First-principles data

When AlCl6In2Li [Imm2, #44] is calculated with r2SCAN+rVV10, the magnetic moment is 0.00 μB per formula unit.
We ran DFT-PBEsol on Ba3FeNb2O9 [P-3m1, #164] (remark: other calculations of this phase find no net moment) and found that its net magnetic moment is 4.00 μB/formula unit.